La3AsN [C2/m]
functional: r2SCAN+rVV10
energy above hull (E_hull): 104 meV/atom
cohesive energy (E_coh): 5.39 eV atom⁻¹
DOS(EF): 0.46 per eV per atom
band-structure Sommerfeld coefficient γ_band: 5.45 mJ/(mol K²)
crystallographic density Dx: 6.04 g/cc

La₃Ag₅Al₆ [Pmmn]
functional: r²SCAN
energy above hull (E_hull): 66 meV/atom
cohesive energy (E_coh): 3.76 eV atom⁻¹
DOS(EF): 0.50 per eV per atom
band-structure Sommerfeld coefficient γ_band: 16.5 mJ/(mol K²)
crystallographic density Dx: 6.25 g/cc

NaBaPt₂Pb₄ [Amm2]
functional: r²SCAN
energy above hull (E_hull): 2 meV/atom
cohesive energy (E_coh): 3.72 eV atom⁻¹
DOS(EF): 0.33 per eV per atom
band-structure Sommerfeld coefficient γ_band: 6.16 mJ/(mol K²)
crystallographic density Dx: 10.55 g/cc
formation energy with SOC: -0.475 eV atom⁻¹

Y₃CoGa [C2/m]
functional: r²SCAN
energy above hull (E_hull): 93 meV/atom
cohesive energy (E_coh): 4.27 eV atom⁻¹
DOS(EF): 0.58 per eV per atom
band-structure Sommerfeld coefficient γ_band: 6.85 mJ/(mol K²)
crystallographic density Dx: 5.42 g/cc

MgPtTe2 [Immm]
functional: r2SCAN+rVV10
energy above hull (E_hull): 111 meV/atom
cohesive energy (E_coh): 3.84 eV atom⁻¹
DOS(EF): 0.12 per eV per atom
band-structure Sommerfeld coefficient γ_band: 1.12 mJ/(mol K²)
crystallographic density Dx: 7.33 g/cc
formation energy with SOC: -0.575 eV atom⁻¹

Ti₆IrSe₂ [P6̄2m]
functional: r²SCAN
energy above hull (E_hull): 62 meV/atom
cohesive energy (E_coh): 5.29 eV atom⁻¹
DOS(EF): 0.54 per eV per atom
band-structure Sommerfeld coefficient γ_band: 11.52 mJ/(mol K²)
crystallographic density Dx: 7.28 g/cc
formation energy with SOC: -0.817 eV atom⁻¹

Zr₅B₂Te [I4/mcm]
functional: r²SCAN
energy above hull (E_hull): 107 meV/atom
cohesive energy (E_coh): 5.98 eV atom⁻¹
DOS(EF): 0.77 per eV per atom
band-structure Sommerfeld coefficient γ_band: 14.64 mJ/(mol K²)
crystallographic density Dx: 6.98 g/cc
formation energy with SOC: -0.593 eV atom⁻¹

CaZrP [P4/nmm]
functional: r²SCAN
energy above hull (E_hull): 97 meV/atom
cohesive energy (E_coh): 4.79 eV atom⁻¹
DOS(EF): 0.26 per eV per atom
band-structure Sommerfeld coefficient γ_band: 1.80 mJ/(mol K²)
crystallographic density Dx: 4.07 g/cc

ScAgGe [Pnma]
functional: r²SCAN
energy above hull (E_hull): 8 meV/atom
cohesive energy (E_coh): 4.19 eV atom⁻¹
DOS(EF): 0.11 per eV per atom
band-structure Sommerfeld coefficient γ_band: 0.78 mJ/(mol K²)
crystallographic density Dx: 6.78 g/cc

WMo3Fe8 [P3m1]
functional: r²SCAN
energy above hull (E_hull): 140 meV/atom
cohesive energy (E_coh): 5.04 eV atom⁻¹
DOS(EF): 0.69 per eV per atom
band-structure Sommerfeld coefficient γ_band: 19.4 mJ/(mol K²)
crystallographic density Dx: 9.78 g/cc
formation energy with SOC: 0.141 eV atom⁻¹

YScFe₄ [F4̄3m]
functional: r²SCAN
energy above hull (E_hull): 44 meV/atom
cohesive energy (E_coh): 4.51 eV atom⁻¹
DOS(EF): 1.05 per eV per atom
band-structure Sommerfeld coefficient γ_band: 14.76 mJ/(mol K²)
crystallographic density Dx: 6.33 g/cc

Lu4Ir7Ge6 [Im-3m]
functional: r²SCAN
energy above hull (E_hull): 0.0 meV/atom
cohesive energy (E_coh): 6.26 eV atom⁻¹
DOS(EF): 0.29 per eV per atom
band-structure Sommerfeld coefficient γ_band: 11.7 mJ/(mol K²)
crystallographic density Dx: 14.56 g/cc
formation energy with SOC: -0.925 eV atom⁻¹